Simulation summary

DFT (r2SCAN) gives the (150) surface of HfTiZnN (Cmcm) a r2SCAN-calculated fluorine adsorption energy ΔE_F of -2.376 eV. DFT (r2SCAN) gives Nb4SiC3 MAX phase(0001) (slab: large) a r2SCAN-calculated fluorine adsorption energy ΔE_F of -1.989 eV.